Simulation summary

Task: estimate the r²SCAN result for Mg$_6$Zn$_5$Sn (space group Immm).
Answer: N(E$_F$) 0.32 per eV per atom

Task: estimate the r²SCAN result for Ti$_5$NbMn$_6$ (space group Immm).
Answer: N(E$_F$) 0.77 per eV per atom

Task: estimate the r²SCAN result for Lu$_2$Co$_3$Si$_5$ (space group C2/c).
Answer: N(E$_F$) 0.30 per eV per atom

Q: What does r²SCAN give for Ca$_3$Zn$_2$P$_4$ (space group C2/m)?
A: The N(E$_F$) is 0.062 per eV per atom.

Task: estimate the r²SCAN result for Fe$_3$Cr$_{12}$S$_{20}$ (space group P$\bar{1}$).
Answer: N(E$_F$) 0.21 per eV per atom

Task: estimate the r²SCAN result for Mg$_3$RhAg$_2$In$_3$ (space group P$\bar{6}$2m).
Answer: N(E$_F$) 0.28 per eV per atom

Task: estimate the r²SCAN result for Mn$_2$Fe$_5$Al (space group I4/mmm).
Answer: N(E$_F$) 0.40 per eV per atom

Task: estimate the r²SCAN result for SmNiIn (space group P$\bar{6}$2m).
Answer: N(E$_F$) 0.94 per eV per atom

Q: What does r²SCAN give for La$_2$Mg$_3$Ni$_2$Zn (space group Cm)?
A: The N(E$_F$) is 0.56 per eV per atom.

Task: estimate the r²SCAN result for Ba2LaNb5O15 (space group P4/mbm).
Answer: N(E$_F$) 0.15 per eV per atom

Q: What does r²SCAN give for Sc$_2$NiPd (space group Fm$\bar{3}$m)?
A: The N(E$_F$) is 0.62 per eV per atom.

Q: What does r²SCAN give for Ba$_2$ScGeO$_6$ (space group Fm$\bar{3}$m)?
A: The N(E$_F$) is 0.50 per eV per atom.

Q: What does r²SCAN give for Ti$_4$Zn$_3$Al (space group Pmmm)?
A: The N(E$_F$) is 0.46 per eV per atom.

Q: What does r²SCAN give for BaSr$_2$In$_3$ (space group P4/mmm)?
A: The N(E$_F$) is 0.60 per eV per atom.

Q: What does r²SCAN give for Mg$_3$Zr$_{12}$Ti (space group P4/mmm)?
A: The N(E$_F$) is 1.09 per eV per atom.

Q: What does r2SCAN+rVV10 give for PrAs (space group Fm-3m)?
A: The N(E$_F$) is 0.088 per eV per atom.